First-principles data

Within r²SCAN, Fe<sub>2</sub>Co (space group #65) is found to have a Bader volume averaged over Fe sites of 11.3 Å³ and a Bader volume averaged over Co sites of 11.8 Å³.

C<sub>11</sub>H<sub>23</sub>N<sub>3</sub>OS<sub>2</sub> (space group #2) was studied in r2SCAN+rVV10, where its hull distance equals 150 meV atom⁻¹, its atomisation energy per atom equals 4.21 eV atom⁻¹ and its D<sub>calc</sub> equals 1.39 g cm⁻³.

Na3TcO4 (space group P2/c) was studied in r²SCAN, where its magnetic moment per atom equals 0.25 μB per atom.

Within HSE, Se on As's site in B2AsP (space group P-4m2) (remark: further charges may be stable) is found to have a charge-state transition level (+/0) referenced to the VBM of 1.73 eV and a charge-state transition level (+/0) under the CBM of 0.08 eV.

Sr2MgAl3 (space group Cm) was studied in GGA-PBEsol, where its incompressibility equals 41 GPa.

Within r²SCAN, Ho(CH<sub>3</sub>ON)<sub>2</sub>(HCO<sub>2</sub>)<sub>3</sub> (space group #5) is found to have a main component V<sub>zz</sub> of the EFG tensor at N of -5.32 ×10²¹ V/m², a N quadrupolar asymmetry parameter η<sub>Q</sub> of 0.25, a magnitude of e²qQ/h at the N site of 2.63 MHz and a maximum nitrogen nuclear quadrupole resonance (NQR) frequency of 2.14 MHz.

Ba<sub>2</sub>YZrO<sub>6</sub> (space group #225) was studied in r²SCAN, where its CIE L* equals 33, its CIE a* equals 1, its CIE 1976 b* coordinate equals -5 and its colour coordinate C* (CIELAB) equals 5.

Within r²SCAN, Nb2InB (space group P63/mmc) (wavelength: 633, thickness: 10) is found to have a CIELAB b* of -2, a C* of 3, a total solar absorptance of a smooth, flat surface of 49 %, a visible light transmission (VLT) at 10 nm film thickness of 26 %, a spectral bandwidth of optical hyperbolicity of 0.00 eV and a reflectance difference between polarizations at 633 nm of 8 points.

Hf<sub>4</sub>CuAg (space group #123) was studied in r²SCAN, where its imaginary part of the interband dielectric function at 0.5 eV equals 61, its imaginary part of the interband dielectric function at 0.75 eV equals 43, its imaginary part of the interband dielectric function at 1 eV equals 36, its imaginary part of the interband dielectric function at 1.25 eV equals 27, its imaginary part of the interband dielectric function at 1.5 eV equals 25 and its imaginary part of the interband dielectric function at 2 eV equals 18.

An interstitial C atom in Cu<sub>2</sub>ZnSnSe<sub>2</sub>S<sub>2</sub> (space group #42) was studied in the study of a defect (r2SCAN, against HSE06's band edges), where its defect formation energy at mid-gap under the most favorable growth conditions equals 3.95 eV and its ΔE<sub>f</sub> of the interstitial (E<sub>F</sub> at mid-gap, μ of the pure element) equals 3.95 eV.

K<sub>2</sub>P<sub>2</sub>S<sub>6</sub> (space group #71) was studied in r2SCAN+rVV10, where its V/N equals 25.2 Å3/atom.

MgIn<sub>2</sub>GeN<sub>4</sub> (space group #121) was studied in the RPA on formation and cohesion (on r2SCAN's orbitals), where its RPA cohesive energy equals 3.99 eV atom⁻¹.

Within r²SCAN, CaRhAs2 (space group Cmcm) is found to have an optical absorption per unit volume of a small spherical particle in water between 400 and 700 nm of 21 μm²/μm³ and an optical absorption per unit volume of a small spherical particle in water between 700 and 1350 nm of 8.4 μm²/μm³.

An O vacancy defect in neodymium iodate (space group #14) (site 4e at 0.33 0.59 0.88) was studied in r2SCAN with HSE06 band edges (remark: further charges may be stable), where its ZPL of the conduction-band-to-defect transition (initial charge state +1) equals 3.10 eV, its Franck–Condon relaxation energy on electron trapping by the +1 charge state equals 1.09 eV, its average phonon energy for electron capture in charge state +1 equals 49 meV, its classical electron capture barrier ΔE<sub>b</sub> (initial charge +1) equals 0.92 eV, its luminescence band maximum for radiative capture of an electron by the defect with charge +1 equals 2.01 eV and its free-to-bound emission linewidth at 300 K (electron capture in charge state +1) equals 0.64 eV.

YCoGe (space group Pnma) was studied in r²SCAN, where its 4d-projected local density of states at the Fermi level per eV per yttrium atom equals 0.43, its 3d-projected local density of states at the Fermi level per eV per cobalt atom equals 0.62, its 4s-projected local density of states at the Fermi level per eV per germanium atom equals 0.018 and its 4p-projected local density of states at the Fermi level per eV per germanium atom equals 0.24.

Within HSE, CsRbLi<sub>2</sub>ZrSe<sub>4</sub> (space group #3) is found to have a lowest Γ-point phonon frequency excluding acoustic modes (imaginary reported as negative) of 20.04 cm-1.

HfMn (space group Fd-3m) was studied in r²SCAN, where its shear modulus equals 75.1 GPa, its Young's modulus E equals 180 GPa, its negative ratio of transverse to axial strain equals 0.20, its D<sub>calc</sub> equals 11 g cm⁻³, its K equals 99.3 GPa and its universal anisotropy factor A<sub>U</sub> equals 0.03.

Hole transport in antimony phosphate (space group #11) was studied in r2SCAN+SOC, where its maximum S²σ/τ at 300 K equals 9.7 ×10¹⁰ W/(m K² s), its maximum S²σ/τ at 600 K equals 32 ×10¹⁰ W/(m K² s) and its maximum S²σ/τ at 900 K equals 55 ×10¹⁰ W/(m K² s).

CaY2In3 (space group P4/mmm) was studied in r²SCAN, where its V/N equals 27.0 Å3/atom.

La2CuZn3Al4 (space group P-4m2) was studied in r²SCAN, where its magnitude of e²qQ/h at the Cu site equals 13.3 MHz and its maximum copper nuclear quadrupole resonance (NQR) frequency equals 6.63 MHz.

Within HSE, CoPt6Ni (space group P4/mmm) is found to have a computed energy band gap of 0.00 eV.

Fr<sub>2</sub>Zn<sub>3</sub>F<sub>8</sub> (space group #12) was studied in r²SCAN, where its V/N equals 18.1 Å3/atom.

Within r²SCAN, fergusonite lutetium niobate (+2.4% uniaxial strain along [100]) is found to have a maximum first-shell Lu–neighbour separation r<sub>max</sub> of 2.354 Å and a ⟨ε<sub>⊥</sub>⟩ of -0.982 %.

Ca<sub>2</sub>Mg<sub>2</sub>PAsI<sub>2</sub> (space group #10) was studied in HSE, where its formation energy per atom equals -1.23 eV atom⁻¹.

AuGaSe<sub>2</sub> (space group #84) was studied in r2SCAN+rVV10, where its relative change in cell parameter a (%) for a relative volume change of 1% equals 0.45 and its axial strain ε<sub>c</sub> (%) at a volume strain of 1% equals 0.11.

Within r²SCAN, Hf2V3Co (space group R-3m) is found to have a V/N of 15.4 Å3/atom.

P4mm PbTiO<sub>3</sub>(100) covered by I4<sub>1</sub>/amd WB(112) was studied in r2SCAN+rVV10 (remark: this method failed a lab check: work of separation), where its separation work equals 1.56 J/m2.

MnCuGa (space group P63/mmc) was studied in r²SCAN, where its electronic DOS at the Fermi energy equals 0.28 per eV per atom.

Within HSE, a S–Zr defect pair (S<sub>O</sub>–Zr<sub>Si</sub>) in quartz (silica) (space group #154) (remark: the host may rearrange around S_O–Zr_Si(+2)) is found to have a M<sub>tot</sub> (q = +2) of 0 μ_B.

Within PET-OMat-S (machine-learned potential), Ca<sub>4</sub>As<sub>2</sub>ClI (space group #166) is found to have a lowest Γ-point phonon frequency excluding acoustic modes (imaginary reported as negative) of 34.69 cm-1.

Within r²SCAN, a (111)-oriented ordered CoGa<sub>0.5</sub>Al<sub>0.5</sub> surface (space group #225) (top layer half a plane of Co, then Al and, on the other side, top layer half a plane of Co, then Ga) is found to have a mean surface energy γ of 2.23 J/m2 and a mean tensile surface stress averaged over in-plane directions of 2.9 N/m.

R-3m NaScO<sub>2</sub>(0001) covered by P6<sub>3</sub>/mmc Os(0001) was studied in r2SCAN+rVV10, where its minimum atom–atom distance between film and substrate equals 2.99 Å and its interface dipole potential equals 3.37 eV.